* orthorhombic Pd₂Al (space group Pnma): r2SCAN volume 14 Å³/atom